compound  symmetry  functional  result
CmCuZnP<sub>2</sub>  P3m1, No. 156  DFT (r2SCAN)  imaginary dielectric function ε<sub>2</sub> (interband only) at 3 eV 15; imaginary dielectric function ε<sub>2</sub> (interband only) at 5 eV 11
Zr2Rh2In3  C2/m  DFT (r2SCAN)  imaginary dielectric function ε<sub>2</sub> (interband only) at 0.5 eV 59; imaginary dielectric function ε<sub>2</sub> (interband only) at 0.75 eV 38; imaginary dielectric function ε<sub>2</sub> (interband only) at 1 eV 34; imaginary dielectric function ε<sub>2</sub> (interband only) at 1.25 eV 29; imaginary dielectric function ε<sub>2</sub> (interband only) at 1.5 eV 25; imaginary dielectric function ε<sub>2</sub> (interband only) at 2 eV 19
Ce2 O6 Pa1  P-3m1, No. 164  DFT (r2SCAN)  imaginary dielectric function ε<sub>2</sub> (interband only) at 0.5 eV 2.2; imaginary dielectric function ε<sub>2</sub> (interband only) at 0.75 eV 0.71; imaginary dielectric function ε<sub>2</sub> (interband only) at 1 eV 0.75; imaginary dielectric function ε<sub>2</sub> (interband only) at 1.25 eV 0.31; imaginary dielectric function ε<sub>2</sub> (interband only) at 1.5 eV 0.05; imaginary dielectric function ε<sub>2</sub> (interband only) at 2 eV 0.21
In1 Ta1 Zr2  P4/mmm, No. 123  DFT (r2SCAN)  imaginary dielectric function ε<sub>2</sub> (interband only) at 0.5 eV 41; imaginary dielectric function ε<sub>2</sub> (interband only) at 0.75 eV 33; imaginary dielectric function ε<sub>2</sub> (interband only) at 1 eV 25; imaginary dielectric function ε<sub>2</sub> (interband only) at 1.25 eV 19; imaginary dielectric function ε<sub>2</sub> (interband only) at 1.5 eV 18; imaginary dielectric function ε<sub>2</sub> (interband only) at 2 eV 18